Calculated properties

Task: estimate the r2SCAN meta-GGA result for tetragonal CaIrPdSn<sub>2</sub> (P4/nmm, tetragonal).
Answer: worst-axis resistivity scaling figure of merit ρ<sub>0</sub> × λ 30.0 ×10⁻¹⁶ Ω m²

Task: estimate the r2SCAN meta-GGA result for the Y 3d level in orthorhombic YAsSe (Pnma, orthorhombic) (reference: yttrium, in space group 194).
Answer: Fermi-level-referenced binding energy (BE) 156.74 eV, core-level binding energy shift 0.94 eV, ΔBE (initial-state contribution) 0.03 eV and final-state contribution to the core-level shift 0.91 eV

Q: What does r2SCAN shifted to the HSE06 gap give for Ag2HgNpO6 (P-1)?
A: The refractive index n (λ → ∞) is 3.05, the ε<sub>∞</sub> is 9.33, the refractive index at 589 nm is 2.90, the long-wavelength Δn is 1.516, the birefringence at a wavelength of 589 nm is 0.740 and the direct absorption edge (α = 1 μm⁻¹) is 0.91 eV.

Task: estimate the r2SCAN meta-GGA result for orthorhombic B<sub>5</sub>PAs<sub>2</sub>Sb<sub>2</sub> (Imm2, orthorhombic).
Answer: calculated E<sub>g</sub>^dir 1.140 eV

Task: estimate the HSE06 hybrid DFT result for Cu2CoF9 (C2/m).
Answer: calculated direct band gap 2.83 eV

Q: What does r2SCAN+rVV10 give for hexagonal Ba<sub>2</sub>CuAgP<sub>2</sub> (P-6m2, hexagonal)?
A: The absolute value of eQV_zz/h at the copper nucleus is 57.4 MHz, the highest nuclear quadrupole resonance frequency of copper is 28.7 MHz, the main component V<sub>zz</sub> of the EFG tensor at Ag is 27.0 ×10²¹ V/m² and the silver electric field gradient (EFG) asymmetry parameter is 0.00.

Task: estimate the HSE06 hybrid DFT result for cubic Co<sub>8</sub>N (Fm-3m, cubic) (sheared by +1.5% between the [001] and [110] axes) (remark: doubtful: the cells may be in different spin or electronic states, so their differences needn't come from the stated change).
Answer: magnetic moment per atom 1.68 μB per atom

Q: What does r2SCAN meta-GGA give for rhombohedral Al<sub>2</sub>Te<sub>3</sub> (R-3, rhombohedral)?
A: The volume per atom is 27.5 A^3/atom.

Task: estimate the r2SCAN+rVV10 with HSE06 band edges result for a missing N atom in orthorhombic Zn(NH<sub>3</sub>)CO<sub>3</sub> (Pna2<sub>1</sub>, orthorhombic).
Answer: ZPL energy for hole capture by the 0 charge state 3.61 eV, Franck-Condon shift d<sub>FC</sub> for capture of a hole by a center of charge 0 2.36 eV, mean phonon energy ħω for hole capture at q = 0 99 meV, lower bound on the HR factor for hole capture at charge 0 23.7, classical nonradiative hole-trapping barrier (defect charge 0 before capture) 0.17 eV and peak photon energy emitted if hole capture by the 0 charge state is radiative 1.26 eV

Q: What does r2SCAN+rVV10 give for cubic iridium (100) on tetragonal Zr<sub>3</sub>Ge (100)?
A: The work of separation (WoS) is 5.55 J m-2, the shortest nearest-neighbour distance across the interface is 2.46 Å and the V<sub>CPD</sub> is 2.12 eV.

Task: estimate the r2SCAN meta-GGA result for cubic MnFeIrGa (F-43m, cubic).
Answer: absorptive part of the interband relative permittivity at 3 eV 20 and absorptive part of the interband relative permittivity at 5 eV 8.6

Q: What does r2SCAN meta-GGA give for Sc3Cu3Ga8 (Immm)?
A: The Ga–Ga nearest-neighbor distance is 2.47 Å, the shortest Cu–Ga bond length is 2.48 Å, the shortest Sc–Cu bond length is 2.90 Å and the shortest Sc–Ga bond length is 2.91 Å.

Q: What does r2SCAN meta-GGA give for cubic LiMg<sub>2</sub>Ir (Fm-3m, cubic)?
A: The ΔH<sub>f</sub> is -0.35 eV per atom.

Task: estimate the r2SCAN meta-GGA result for tetragonal Pa<sub>2</sub>InSb (I4/mmm, tetragonal).
Answer: volume per atom 26.1 A^3/atom

Task: estimate the r2SCAN+rVV10 result for cubic thulium nitride (100) on cubic gallium arsenide (110).
Answer: work of separation (WoS) 0.593 J m-2, shortest nearest-neighbour distance across the interface 2.00 Å and interface dipole potential step ΔV -1.36 eV

Q: What does r2SCAN+rVV10 give for C24H20Br2N2O4 (P-1)?
A: The shortest C–H bond length is 1.08 Å, the shortest C–N bond length is 1.31 Å, the shortest C–O bond length is 1.35 Å, the C–C nearest-neighbor distance is 1.36 Å and the shortest C–Br bond length is 1.90 Å.

Q: What does r2SCAN meta-GGA give for orthorhombic SrB<sub>2</sub>S<sub>4</sub> (Cccm, orthorhombic) (evaluated at temperature T = 300 K)?
A: The size of cubic forces relative to harmonic forces in per cent for classical thermal motion is 16, the percentage contribution of four-phonon processes to the scattering of heat-carrying phonons is 6 and the off-diagonal contribution to lattice thermal conductivity in percent is 2.

Q: What does r2SCAN meta-GGA give for orthorhombic La<sub>6</sub>MgAg<sub>5</sub> (Immm, orthorhombic)?
A: The mean atoms-in-molecules (AIM) basin volume for La is 26.1 Å3, the mean atoms-in-molecules (AIM) basin volume for Mg is 22.3 Å3 and the mean atoms-in-molecules (AIM) basin volume for Ag is 32.0 Å3.

Q: What does DFT (PBEsol) give for Ni5Al3 (Cmmm)?
A: The minimum optical phonon frequency ω<sub>min</sub> at the Γ point (imaginary modes negative) is 126.0 1/cm.

Q: What does r2SCAN+rVV10 give for orthorhombic Zr<sub>2</sub>CoIr<sub>3</sub>In<sub>2</sub> (C222, orthorhombic) (under biaxial strain of +2% in the (010) plane)?
A: The near-Fermi-level density of states (DOS, window half-width ≈ 0.2 eV) is 0.370 states/eV per atom, the E<sub>strained</sub> − E<sub>unstrained</sub> is 10.08 meV per atom and the average in-plane stress (σ<sub>xx</sub> + σ<sub>yy</sub>)/2 (tensile > 0) is 4.397 GPa.

Q: What does r2SCAN meta-GGA give for Sr2NiN2 (I4/mmm) (at 300 K)?
A: The frequency at which the normalised accumulated lattice thermal conductivity reaches 50% is 85 1/cm and the frequency at which the normalised accumulated lattice thermal conductivity reaches 90% is 147 1/cm.

Task: estimate the r2SCAN+rVV10 result for amorphous Ti83Zr17 oxide (remark: a learned potential made the glass).
Answer: site-averaged O Born charge -2.68 e, site-averaged Ti Born charge 5.31 e and site-averaged Zr Born charge 5.63 e

Task: estimate the r2SCAN meta-GGA result for orthorhombic Rb<sub>2</sub>YF<sub>5</sub> (Pnma, orthorhombic).
Answer: formation energy relative to the convex hull 0.0 meV per atom, cohesive energy per atom 5.00 eV per atom and density 4.15 g cm⁻³

Task: estimate the G0W0 with the Bethe-Salpeter equation (from r2SCAN) result for monoclinic Mg(ClO<sub>4</sub>)<sub>2</sub> (P2<sub>1</sub>/c, monoclinic).
Answer: calculated G0W0+BSE optical gap 7.97 eV, lowest direct exciton energy (G0W0+BSE) 7.98 eV and calculated E<sub>b</sub> of the optical-gap exciton 2.13 eV

Task: estimate the r2SCAN meta-GGA result for tetragonal LiLa<sub>2</sub>CuO<sub>2</sub>Te<sub>2</sub> (P-4m2, tetragonal).
Answer: formation energy relative to the convex hull 0.0 meV per atom, cohesive energy per atom 5.25 eV per atom, density 6.31 g cm⁻³ and energy of formation including the spin-orbit interaction -2.297 eV per atom

Task: estimate the r2SCAN+rVV10 result for C8H18N4O3 (C2/c).
Answer: electron band mass 1.30 m_e

Q: What does HSE06 + spin-orbit coupling give for holes in MgAl2SiN4 (I-42m)?
A: The absolute Seebeck coefficient S(T = 300 K) at doping level N = 1e+18 cm⁻³ is 761 uV/K, the absolute Seebeck coefficient S(T = 300 K) at doping level N = 1e+19 cm⁻³ is 563 uV/K, the absolute Seebeck coefficient S(T = 300 K) at doping level N = 1e+20 cm⁻³ is 366 uV/K and the absolute Seebeck coefficient S(T = 300 K) at doping level N = 1e+21 cm⁻³ is 177 uV/K.

Task: estimate the r2SCAN with HSE06 band edges result for S on N's site in SrMg2N2 (P-3m1) (in the growth that favours it most).
Answer: formation energy with the Fermi level at midgap 1.77 eV

Task: estimate the revTPSS result for triclinic RbInBr<sub>6</sub> (P1, triclinic) (remark: doubtful: it includes the strain energy of another functional's geometry).
Answer: ΔH<sub>f</sub> -0.98 eV per atom

Task: estimate the r2SCAN meta-GGA result for ThCr2Si2-type CeNi<sub>2</sub>As<sub>2</sub>.
Answer: largest spin magnetic moment in an atom-centered sphere 0.86 μB

Task: estimate the r2SCAN+rVV10 result for the tetragonal Sr<sub>4</sub>Sb<sub>2</sub>Te(100) surface (I-42d, tetragonal).
Answer: surface energy γ 0.66 J m-2

Task: estimate the r2SCAN meta-GGA result for rhombohedral Sc<sub>4</sub>Rh<sub>2</sub>CuZn (R-3m, rhombohedral).
Answer: volume-specific absorption cross-section σ<sub>abs</sub>/V of a small sphere in H₂O (400–700 nm) 21 μm²/μm³ and volume-specific absorption cross-section σ<sub>abs</sub>/V of a small sphere in H₂O (700–1350 nm) 9.2 μm²/μm³